Calculated properties

tetragonal Y₂FeNi (space group I4₁md) was studied in r2SCAN meta-GGA, where its current spin polarization P (maximized over direction) equals 9 %, its largest altermagnetic splitting between spin-up and spin-down bands equals 0.64 eV, its mean altermagnetic band splitting equals 0.097 eV and its energy of the lowest non-altermagnetic order relative to the lowest altermagnetic order equals 37.4 meV per magnetic atom.